NbMo2S3Te2Se [Cm]
functional: r²SCAN+D3(BJ)
⟨d⟩ from the Mo site to its 6 NNs: 2.511 Å